Li2CdSiTe2Se2 in C2, No. 5 was studied in rMS-RPBEl, where its hole mass (harmonic mean over directions) equals 1.207 m_e and its energy of mixing from Li2CdSiSe4 and Li2CdSiTe4 in the I-42m structure equals 6.043 meV/atom.

CSe2 in Pbcn was studied in PBEsol+D3, where its hole mass (harmonic mean over directions) equals 0.673 m_e.

Within GGA-PBEsol, Y3Sc2GaN6 in Cmmm (remark: doubtful: the gap is so narrow that the bands may be inverted) is found to have a hole mass (harmonic mean over directions) of 0.261 m_e.

Li3NbO4 in I-42m, No. 121 (fixed Li3VO4 cell) was studied in r²SCAN-L (remark: doubtful), where its hole mass (harmonic mean over directions) equals 2.559 m_e.

Within GGA-PBEsol, MgHgTe2 in Pmn21, No. 31 (uniaxial strain ε = -0.75% along [010]) is found to have a hole mass (harmonic mean over directions) of 0.398 m_e, an energy relative to the unstrained cell of 0.240 meV/atom and a uniaxial stress, positive in tension of -0.267 GPa.

Ag2Zn2In2TeSe5 in P1 was studied in HISS (remark: doubtful), where its hole mass (harmonic mean over directions) equals 0.321 m_e.

Within HSE, Pb2NiF6 in P-3m1 (on the lattice of Ba2NiF6) (remark: doubtful) is found to have a hole mass (harmonic mean over directions) of 4.569 m_e.

Within rev-vdW-DF2, In7GaSe4S4 in P3m1 (-3% biaxial strain in the (0001) plane) is found to have a hole mass (harmonic mean over directions) of 0.400 m_e, an energy relative to the unstrained cell of 14.02 meV/atom and a mean in-plane stress, positive in tension of -2.792 GPa.

RbCsCaH4 in I4mm, No. 107 was studied in rev-vdW-DF2, where its hole mass (harmonic mean over directions) equals 1.116 m_e.

Within optPBE-vdW, NaAuBaTe2 in P2/c, No. 13 is found to have a hole mass (harmonic mean over directions) of 0.626 m_e, a shear modulus (Hill average) of 7.77 GPa, a Young's modulus (Hill average) of 21.00 GPa, a highest zone-centre vibration of the computed cell of 180.0 cm⁻¹, a Poisson's ratio (Hill average) of 0.352 and a longitudinal speed of sound in a polycrystal of 2.471 km/s.

Within GGA-PBEsol, LiTiRhGe in F-43m (remark: doubtful: two programs disagree under PBEsol) is found to have a hole mass (harmonic mean over directions) of 1.054 m_e.

Within GGA-PBEsol, TiAuIn in F-43m, No. 216 is found to have a hole mass (harmonic mean over directions) of 0.961 m_e, a shear modulus (Hill average) of 46.39 GPa, a Young's modulus (Hill average) of 123.2 GPa, an elastic constant C11 of 165.1 GPa and an elastic constant C12 of 96.72 GPa.

CsInSe in P4/nmm, No. 129 was studied in optB88-vdW, where its hole mass (harmonic mean over directions) equals 1.164 m_e.

YGaOSe2 in P4/nmm, No. 129 was studied in r²SCAN, where its hole mass (harmonic mean over directions) equals 0.489 m_e.

Within mBEEF, SrCaPBr in R3m is found to have a hole mass (harmonic mean over directions) of 0.946 m_e.

A nanosheet of V2O5 in P21/c, No. 14 (1L) was studied in rVV10 (remark: doubtful), where its hole mass (harmonic mean over directions) equals 6.022 m_e.